Sr3In2Al2 [C2/m] by r2SCAN → interband ε_2 at 0.5 eV 25, interband ε_2 at 0.75 eV 24, interband ε_2 at 1 eV 21, interband ε_2 at 1.25 eV 22, interband ε_2 at 1.5 eV 21, interband ε_2 at 2 eV 16
KSnPS4 [P21/c] by r2SCAN → mean phonon frequency ⟨ω⟩ for K atoms 85 1/cm, mean phonon frequency ⟨ω⟩ for Sn atoms 84 1/cm, mean phonon frequency ⟨ω⟩ for P atoms 403 1/cm, mean phonon frequency ⟨ω⟩ for S atoms 224 1/cm
Sr3SiO5 [P4/ncc], p-type carriers by HSE06+SOC → 600 K Seebeck coefficient when doped to 1e+18 carriers per cubic centimeter 842 μV/K, 600 K Seebeck coefficient when doped to 1e+19 carriers per cubic centimeter 643 μV/K, 600 K Seebeck coefficient when doped to 1e+20 carriers per cubic centimeter 445 μV/K, 600 K Seebeck coefficient when doped to 1e+21 carriers per cubic centimeter 247 μV/K
(21-30)-oriented wurtzite BeTe surface [P63mc], top layer BeTe, then BeTe by r2SCAN → surface formation energy 0.41 J/m^2
V2SiO5 [Fddd] by r2SCAN+U → mean phonon frequency ⟨ω⟩ for V atoms 293 1/cm, mean phonon frequency ⟨ω⟩ for Si atoms 595 1/cm, mean phonon frequency ⟨ω⟩ for O atoms 487 1/cm
SbO2F [Cc], F_i by HSE06 → (-1/+1) CTL above the VBM 1.82 eV, (-1/+1) CTL below the CBM 1.41 eV
TaV [P63/mmc] by r2SCAN → worst-axis ρ_0λ 28.9 ×10⁻¹⁶ Ω m²
Fm-3m Al(100) on I41/amd HfSiO4(110) by r2SCAN+rVV10 (remark: this method failed a lab check: work of separation) → ideal work of separation 0.841 J/m^2
BaLaCuTe3 [P21/m] by r2SCAN+rVV10 (remark: without LO-TO splitting) → top zone-centre optical mode 157 1/cm
AgBi3S5 [C2/m], electrons by HSE06+SOC → 600 K Seebeck coefficient when doped to 1e+18 carriers per cubic centimeter -507 μV/K, 600 K Seebeck coefficient when doped to 1e+19 carriers per cubic centimeter -320 μV/K, 600 K Seebeck coefficient when doped to 1e+20 carriers per cubic centimeter -135 μV/K, 600 K Seebeck coefficient when doped to 1e+21 carriers per cubic centimeter -26 μV/K
Y3Mg2Ir2PdZn [Amm2] by r2SCAN → dip position in the reflection spectrum 500 nm, dip reflectance 53 %
RhSn2 [I4/mcm] by r2SCAN → pressure coefficient of the highest-frequency mode 4.6 cm-1/GPa, mode gamma of the highest-energy phonon 2.48, γ_min for phonon modes with ω ≥ 50 cm-1 1.1, bulk modulus B 122 GPa
V7S12 [C2/m] by r2SCAN+rVV10 → net spin moment 0.00 μB per atom
Ga4SnSb2Se [I-42m] by r2SCAN → frequency of the lowest Γ-point optical mode (negative values denote imaginary frequencies) 57.38 1/cm
SrIr2Zn5 [Immm] by r2SCAN → elastic constant C11 97.5 GPa, elastic constant C12 34.9 GPa, elastic constant C13 14.3 GPa, elastic constant C22 113 GPa, elastic constant C23 28.7 GPa, elastic constant C33 90.0 GPa
HfRuPdGa [I-4m2] by HSE06 → cell volume per atom 15.6 Å3/atom
C28H16Cd2N4O8 [P-1] by r2SCAN+rVV10 → energy above the ground-state hull 205 meV/atom, energy of cohesion 5.41 eV atom⁻¹, ρ 2.13 g/cm^3
K2RuCl6 [C2/m] by r2SCAN+rVV10 → Curie–Weiss temperature -60 K
spinel Co2GeO4 by HSE06 (remark: the magnetic order is undecided) → net spin moment 0.86 μB per atom
B incorporated on Al or In sites at the In0.5Al0.5As/InP(001) heterojunction interface, 1.43·10¹⁴ at./cm² by r2SCAN → energy change on moving the impurity from the main interface site to the Al site in the bulk of In0.5Al0.5As 0.24 eV
La2Co2Pb [R-3m] by r2SCAN → density of states within about 0.2 eV of the Fermi energy 0.921 states/eV per atom
KMnFeCl6 [P312] by r2SCAN+U+rVV10 → energy above the ground-state hull 15 meV/atom, ρ 2.53 g/cm^3
Sr2AgIn4Al3 [P-4m2] by r2SCAN → interband ε_2 at 0.5 eV 32, interband ε_2 at 0.75 eV 30, interband ε_2 at 1 eV 25, interband ε_2 at 1.25 eV 23, interband ε_2 at 1.5 eV 26, interband ε_2 at 2 eV 27
monolayer WTe2 stacked on monolayer MoSSe by r2SCAN+rVV10 with HSE06 band edges → E_c(WTe2) - E_c(MoSSe) 0.0531 eV